First-principles data

compound  symmetry  functional  calculated least direct gap [eV]
Sr4V4O11  C2  HSE06  2.76